Calculated properties

PET-OMat-S (machine-learned potential) run on zinc germanium dinitride (ZnGeN2) (P63/mmc, #194) finished: cell volume = 110.4 Å³, number of atoms in the cell = 8
PBE run on NaFeNb2O6 (P4/mmm) finished: unit cell volume = 125.2 Å³, number of atoms in the cell = 10
r2SCAN+rVV10 run on NiS2F2 (C2/m, #12) finished: cell volume V = 152.2 Å³, number of atoms in the cell = 10, volume per atom = 15.22 Å³
PBEsol run on YAg2Sn (Fm-3m, #225) finished: unit-cell volume (Z = 4) = 329.6 Å³, volume per atom = 20.60 Å³
HSE06 run on NaZnAs (P4/nmm, #129) finished: unit cell volume (Z = 2) = 123.1 Å³, volume per atom = 20.51 Å³
SCAN run on spodumene (LiAlSi2O6) finished: unit cell volume (40 atoms) = 387.2 Å³, volume per atom = 9.680 Å³
r²SCAN run on BaCaZnP2 (Cmc21, #36) finished: unit-cell volume (Z = 4) = 498.2 Å³, volume per atom = 24.91 Å³
r²SCAN run on Fe3Co4Ge2 (P-3m1, #164) finished: unit cell volume (Z = 1) = 104.4 Å³
PBEsol run on hafnium monosulfide (HfS) (P63/mmc, #194) finished: unit cell volume = 65.91 Å³, number of formula units Z = 2, volume per atom = 16.48 Å³
r²SCAN run on Ba5PdTlPb (Fmmm) finished: volume of the conventional unit cell (64 atoms) = 2651 Å³
HSEsol run on HgMg3S2Te2 (P3m1, #156) finished: cell volume V = 221.6 Å³, number of formula units Z = 1
r2SCAN+U run on CoMn2O5 (P21) finished: unit cell volume (32 atoms) = 326.4 Å³
r2SCAN+rVV10 run on BiAlSe3 (Ama2, #40) finished: unit cell volume = 583.6 Å³, number of atoms in the cell = 20, volume per atom = 29.18 Å³
optB88-vdW run on barium manganese tetrafluoride (BaMnF4) (Cmc21, #36) finished: cell volume V (Z = 4) = 381.1 Å³
PBEsol run on LuRh2Ni (P4/mmm, #123) finished: volume of the conventional unit cell (Z = 1) = 59.23 Å³, volume per atom = 14.81 Å³
HSE06 run on AlIn3SbAs3 (Pm) finished: unit cell volume (8 atoms) = 227.8 Å³
PET-OMAD-S (machine-learned potential) run on K4Mg4SbP3 (I4mm, #107) finished: volume of the unit cell = 631.1 Å³, number of formula units Z = 2
rVV10 run on C4Cl4S3 (P-1, #2) finished: unit cell volume (22 atoms) = 446.9 Å³, volume per atom = 20.31 Å³
PBEsol run on NbOTe (Pmn21, #31) finished: conventional cell volume (6 atoms) = 105.7 Å³, volume per atom = 17.62 Å³
PET-OMat-S (machine-learned potential) run on La3Tl (Pm-3m) finished: volume of the conventional unit cell = 131.1 Å³, number of formula units Z = 1
r²SCAN run on Yb4Os7Ge6 (Im-3m, #229) finished: unit cell volume (34 atoms) = 566.1 Å³
PBE run on HoMo2Ru4Ge2 (P4/mmm, #123) finished: cell volume V = 147.7 Å³, number of atoms in the cell = 9
r²SCAN run on CrRuRh2InAs12 (P-1, #2) finished: cell volume = 317.2 Å³, number of formula units Z = 1, volume per atom = 18.66 Å³
SevenNet-0 (machine-learned potential) run on Mg3RhPt2 (P-3m1, #164) finished: unit cell volume = 187.2 Å³, number of formula units Z = 2, volume per atom = 15.60 Å³